Fe1 Ir1 Nb1 Pt1 [I-4m2, No. 119]
functional: r2SCAN meta-GGA
unit cell volume (Z = 2): 118.2 Å³

As1 Hf2 K1 O6 [Amm2, No. 38]
functional: DFT (PBEsol)
unit cell volume (20 atoms): 273.5 Å³

iridium trisilicide [P6<sub>3</sub>mc, No. 186]
functional: DFT-LDA
unit cell volume: 120.7 Å³
number of formula units Z: 2

LiTiO2 [Fd-3m]
functional: r2SCAN meta-GGA
unit cell volume (64 atoms): 580.5 Å³
volume per atom: 9.070 Å³